DFT results

According to r²SCAN, Sr₂PdIrO₆(100) surface in C2/m, No. 12 (terminated by Sr over O) has an isotropic surface stress f (tensile positive) of -0.3 N/m.

According to r²SCAN, Y₅Ge₃(101̄1) surface in P6₃/mcm, No. 193 (terminated by a half-occupied layer of Y over Ge, Y, YGe, Y, Ge and 2 Y) has an isotropic surface stress f (tensile positive) of 1.0 N/m.

At the r2SCAN+rVV10 level, PNF₂(010) surface in Cmc2₁, No. 36 (terminated by 2 F over P) shows an isotropic surface stress f (tensile positive) of 0.0 N/m.

According to r²SCAN, SrRuO₃(001) surface in C222₁, No. 20 (terminated by a half-occupied layer of SrO over O and Ru) has an isotropic surface stress f (tensile positive) of -1.1 N/m.

At the r²SCAN level, KV₄O₈(001) surface in I4/m, No. 87 (terminated by KV₄O₈ over KV₄O₈) shows an isotropic surface stress f (tensile positive) of -1.0 N/m.

According to r²SCAN, NdFe₂Si₂(103) surface in I4/mmm, No. 139 (terminated by Fe over Si) has an isotropic surface stress f (tensile positive) of 0.5 N/m.

At the r²SCAN level, TaPd₂(001) surface in Immm, No. 71 (terminated by Pd over Ta) shows an isotropic surface stress f (tensile positive) of 2.7 N/m.

According to r²SCAN, BaBi₂B₄O₁₀(102̄) surface in P2₁/c, No. 14 (terminated by O over B) has an isotropic surface stress f (tensile positive) of 0.1 N/m.

According to r2SCAN+rVV10, Ba₂ZnS₃(001) surface in Pnma, No. 62 (terminated by Ba over S) has an isotropic surface stress f (tensile positive) of -0.3 N/m.

According to r²SCAN, enargite-type Cu₃SbS₄(010) surface (terminated by CuSbS over S) has an isotropic surface stress f (tensile positive) of 1.3 N/m.

According to r²SCAN, TaNiP(210) surface in Pnma, No. 62 (terminated by P over Ta) has an isotropic surface stress f (tensile positive) of 3.8 N/m.

According to r²SCAN, LaRh₃B₂(101̄0) surface in P6/mmm, No. 191 (terminated by a half-occupied layer of LaRh over B) has an isotropic surface stress f (tensile positive) of 2.0 N/m.